| Crystal | Symmetry | Functional | Cell volume [Å³] | Number of atoms in the cell | Volume per atom [Å³] |
|---|---|---|---|---|---|
| Bi2OS2 | C2/m | WC | 447.9 | 20 | 22.40 |